CaTi₃N₄ (space group R3̄m); r2SCAN; bulk resistivity times mean free path, ρ0λ 18.1 10⁻¹⁶ Ω m²; ρλ along the best axis 15.9 10⁻¹⁶ Ω m²; (ρλ)_max (worst axis) 25.2 10⁻¹⁶ Ω m²; current spin polarization P (majority minus minority) 0.00 %